With revPBE0, we obtain for substitutional Sb on the S site (Sb_S) in Ba3SSe2 (C2/c) (1 in every 6 substituted) (remark: doubtful) a computed max. energy gap near E_F of 1.515 eV.
Calculations on P-62m TaN(11-20) on Fd-3m Ti2C(110), fit 3 with r2SCAN+rVV10 yield a minimum interfacial distance of 1.87 Å.
Calculations on Cu3DyO8Pb2Sr2 (P4/mmm) with r2SCAN shifted to the HSE06 gap yield a refractive index extrapolated to infinite wavelength of 2.44, an electronic dielectric constant of 5.95, a refractive index at 589 nm of 2.71, a zero-frequency electronic birefringence Δn(0) of 0.180, a birefringence at 589 nm of 0.312 and a direct absorption edge (α = 1 μm⁻¹) of 2.26 eV.
With r2SCAN+rVV10, we obtain for the (10-11) face of Al2CaGe2 (P-3m1) a surface energy σ of 0.78 J/m².
Calculations on Sc2TaIr9 (P4/mmm) with r²SCAN yield an unscreened free-electron (Drude) plasma energy of 5.36 eV, a lowest of the three principal unscreened plasma energies of 4.99 eV, a lowest volume plasmon energy E_p of 13.42 eV, a solar absorptivity of the opaque material of 37 %, a visible light transmittance of a 10 nm film of 20 % and a spectral width of the hyperbolic regime of 0.00 eV.
With r2SCAN+rVV10 with HSE06 band edges, we obtain for cubic RbCl(100) deposited on cubic PbTe(100) a VBO (RbCl − PbTe) of -3.07 eV and a CBO (RbCl − PbTe) of 2.84 eV.
Calculations on SrAg6As2 (P4/mmm) (at 6 GPa) with OFR2 yield a volume per atom of 18.3 Å³/atom.
Calculations on AuGa2Ti (Cmcm) with r²SCAN yield a Ti 3d partial density of states at the Fermi level per eV per Ti atom of 0.58, an Au 5d partial density of states at the Fermi level per eV per Au atom of 0.051, a Ga 4s partial density of states at the Fermi level per eV per Ga atom of 0.025 and a Ga 4p partial density of states at the Fermi level per eV per Ga atom of 0.13.
Calculations on Ba2Fe3O8 (P-1) with r2SCAN+U yield a F_vib(50 K) of 61 meV/atom, a F_vib(100 K) of 59 meV/atom, a F_vib(200 K) of 48 meV/atom, a F_vib(298 K) of 29 meV/atom, a F_vib(600 K) of -65 meV/atom and a F_vib(1000 K) of -246 meV/atom.
Calculations on orthorhombic Ag3Sn(100) on hexagonal AlN(10-10) with r2SCAN+rVV10 (remark: this method failed a lab check: work of separation) yield a work of separation W_sep of 1.58 J/m².
Calculations on the (100) face of BeCu2GeTe4 (I-4) with r2SCAN+rVV10 yield a surface energy σ of 0.75 J/m².
Calculations on amorphous Si0.8Y0.15Ti0.05O1.003N0.615 with a learned potential yield a density of 3.108 g/cm³, a number density of atoms of 77.973 atoms/nm³ and an average cation coordination number of 4.389.
Calculations on Dy5Ga3 (I4/mcm) with r²SCAN yield a ħω_p of 1.85 eV, a root-mean-square Fermi velocity of 2.12 ×10⁵ m/s, a ρλ of 33.1 ×10⁻¹⁶ Ω m², a lowest plasma frequency ω_p of 1.44 eV, a largest principal plasma frequency of 2.03 eV and a ρλ along the most favorable axis of 28.1 ×10⁻¹⁶ Ω m².
Calculations on C14 Co3Nb2Si with r²SCAN yield an average atomic basin volume of niobium from Bader analysis of 13.3 Å³, an average atomic basin volume of cobalt from Bader analysis of 12.1 Å³ and an average atomic basin volume of silicon from Bader analysis of 12.6 Å³.
Calculations on Bi2BrO4Sm (P4/mmm) with r²SCAN (remark: 4f levels left out) yield an energy above the hull (EAH) of 0.0 meV/atom, a density of 8.27 g/cm³ and a ΔE_f with SOC of -2.053 eV per atom.
With r²SCAN, we obtain for Sc4NiGa (P21/m) a ħω_p of 1.93 eV, a root-mean-square Fermi velocity of 1.91 ×10⁵ m/s, a ρλ of 27.6 ×10⁻¹⁶ Ω m², a lowest plasma frequency ω_p of 1.76 eV, a largest principal plasma frequency of 2.05 eV and a ρλ along the most favorable axis of 22.8 ×10⁻¹⁶ Ω m².
With r2SCAN+rVV10, we obtain for Bi3Pt2Sb (P2_1) a computed electronic band gap of 0.00 eV.
With r²SCAN, we obtain for lanthanum tungsten nitride (LaWN3) (R3c) an ordinary refractive index of 3.521 and a n (E ∥ c) of 3.108.
Calculations on a neutral missing Ti atom (v_Ti) (site 1 of 2) in CoS6Ti3 (R-3) (calculated in a cell of 30 atoms) with r2SCAN+rVV10 yield a highest spin moment of any atom of 1.728 μB.
With r2SCAN+U, we obtain for Mn3V2O8 (I-4) a d_NN(V–O) of 1.70 Å and a d_NN(Mn–O) of 2.07 Å.
Calculations on Ge2Ru (C2/m) (+1% uniaxial deformation along [100], cell otherwise fixed) with PBEsol yield a min. optical phonon freq. at Γ (imag. as negative) of 119.0 cm-1.
With PBEsol+DMFT at 600 K with a fixed double counting, paramagnetic, we obtain for Co3Ru (P-6m2) a computed paramagnetic-phase band gap from dynamical mean-field theory of 0.0 eV, a DMFT mass enhancement of 1.93, a DMFT electronic specific heat coefficient per formula unit of 49.6 mJ/(mol K²), an equal-time local moment from DMFT of 1.635 μB and a long-time μ_loc (DMFT) of 0.77 μB.
With PET-OMat-S (machine-learned potential), we obtain for NiPtTi2 (P4mm) a min. optical phonon freq. at Γ (imag. as negative) of 103.8 cm-1.
Calculations on Ga6GePd8Sn (R3) (+1% isotropic strain within the (0001) plane) with r²SCAN yield a DOS within ~0.4 eV of E_F of 0.206 states/eV per atom, an energy difference ΔE with respect to the unstrained lattice of 1.981 meV/atom and an average in-plane normal stress (+ tensile, − compressive) of 2.035 GPa.